Computed values

Task: estimate the r2SCAN meta-GGA result for Mg₂Ag₇In₂ (space group #44).
Answer: interband ε2 (0.5 eV) 106, interband ε2 (0.75 eV) 66, interband ε2 (1 eV) 43, interband ε2 (1.25 eV) 28, interband ε2 (1.5 eV) 22 and interband ε2 (2 eV) 16